DFT results

Sr3Mn2SbO8 (Pmm2) was studied in r2SCAN (remark: another spin order may be lower), where its total magnetic moment equals 6.97 μB/formula unit.

Within r2SCAN, tetragonal LuFeNO (P4/mmm) (remark: another spin order may be lower) is found to have a M_tot of 4.0 μB per formula unit.

Within r2SCAN, cubic Sc2WN4 (Fd-3m) is found to have a net magnetic moment of 0.00 μB/formula unit.

Within r2SCAN, Fe3Si (Pm-3n) is found to have a total magnetization per formula unit of 7.61 μ_B.

rhombohedral CsNa(IO3)2 (R3) was studied in r2SCAN, where its total spin moment equals 0.00 μB per formula unit.

Within r2SCAN, triclinic AlB8 (P-1) is found to have a net magnetic moment of 0.00 μB/formula unit.

rhombohedral NH4(HF)3F (R3c) was studied in r²SCAN+rVV10, where its total magnetization per formula unit equals 0.00 μ_B.

Within r²SCAN+U, monoclinic TiVO4 (Pc) is found to have a M_tot of 1.00 μB per formula unit.